DFT results

| Formula | Space group | Theory | Result |
|---|---|---|---|
| Ga5La3O12 | Ia-3d | HSE06 hybrid DFT | unit cell volume 2026 Å³; number of atoms in the cell 160; volume per atom 12.66 Å³ |
| wurtzite InAs | P63mc | DFT (PBE) | unit cell volume (Z = 2) 119.4 Å³ |
| BrCl8Np2 | C2/m | r2SCAN+rVV10 | unit cell volume (22 atoms) 709.1 Å³; volume per atom 32.23 Å³ |
| Rh2YZn3 | P6/mmm | r2SCAN meta-GGA | unit cell volume 98.97 Å³; number of atoms in the cell 6 |